First-principles data

With PBE+D3, we obtain for chalcopyrite copper gallium sulfide a formation energy of -0.6 eV per atom.

With revPBE, we obtain for tetragonal potassium azide (I4/mcm) a formation energy of 0.0 eV per atom. Experimentally, it has a formation enthalpy of -1.4 kJ/mol, or -0.00363 eV/atom (298 K).

With DFT-HSE06, we obtain for InAl<sub>3</sub>N<sub>2</sub>Sb<sub>2</sub> (Cmm2) (remark: doubtful: it includes the strain energy of another functional's geometry) a formation energy of -0.3 eV per atom.

Calculations on Mo<sub>2</sub>S<sub>3</sub>Se (Pm) with vdW-DF3-opt1 yield a formation energy of -1.0 eV per atom.

With DFT-r2SCAN, we obtain for NiAg<sub>4</sub> (I4/mmm) a formation energy of 0.1 eV per atom.

Calculations on La<sub>2</sub>CoGa<sub>4</sub>Sn<sub>2</sub> (I4/mmm) with DFT-r2SCAN yield a formation energy of -0.5 eV per atom.

With DFT-r2SCAN, we obtain for iridium monoboride (P6<sub>3</sub>/mmc) a formation energy of -0.2 eV per atom.

Calculations on Li<sub>3</sub>MgPt<sub>4</sub>Zn<sub>4</sub> (Cm) with vdW-DF3-opt1 yield a formation energy of -0.6 eV per atom.

With DFT-HSE06, we obtain for TiIrGe (Pnma) a formation energy of -0.9 eV per atom.

With DFT (LDA), we obtain for VNO2Cl6 (Cmmm) (remark: doubtful: it includes the strain energy of another functional's geometry) a formation energy of -0.8 eV per atom.

Calculations on MnAu<sub>4</sub> (I4/m) with DFT-r2SCAN yield a formation energy of -0.2 eV per atom.

With r2SCAN+D3(BJ), we obtain for Li<sub>6</sub>YLuSb<sub>4</sub> (C2/m) a formation energy of -1.0 eV per atom.

With DFT-HSE06, we obtain for a sheet of Sn2S3 (P21/m) (1 layer) (remark: doubtful: it includes the strain energy of another functional's geometry) a formation energy of -0.4 eV per atom.

With SevenNet-0 (machine-learned potential), we obtain for Ta<sub>3</sub>Nb<sub>3</sub>Ir<sub>2</sub> (Pmm2) a formation energy of -0.4 eV per atom.

With DFT-r2SCAN, we obtain for MgPdZnIn (Pmmm) a formation energy of -0.4 eV per atom.

With r2SCAN+rVV10, we obtain for Ba<sub>3</sub>GaSb (C2/m) a formation energy of -0.8 eV per atom.

Calculations on Y<sub>6</sub>Pt<sub>2</sub>Al (Immm) with DFT-r2SCAN yield a formation energy of -0.8 eV per atom.

With DFT-r2SCAN, we obtain for NaCa<sub>2</sub>Si<sub>3</sub>O<sub>8</sub>(OH) (P-1) a formation energy of -2.9 eV per atom.

Calculations on Y3NiZn2Al3 (P-62m) with optB86b-vdW (remark: doubtful: it includes the strain energy of another functional's geometry) yield a formation energy of -0.6 eV per atom.

Calculations on C<sub>10</sub>H<sub>10</sub>Br<sub>6</sub>IN<sub>2</sub>P (C2/m) with r2SCAN+D3(BJ) yield a formation energy of -0.2 eV per atom.

With DFT-r2SCAN, we obtain for Ag<sub>2</sub>BeSiO<sub>4</sub> (I-4) a formation energy of -1.9 eV per atom.

Calculations on strontium orthostannate (P4<sub>2</sub>/ncm) with DFT-r2SCAN yield a formation energy of -2.6 eV per atom.

With DFT-r2SCAN, we obtain for NpAl<sub>3</sub> (Pm-3m) a formation energy of -0.3 eV per atom.

With DFT-r2SCAN, we obtain for CuAuBe<sub>4</sub> (F-43m) a formation energy of -0.2 eV per atom.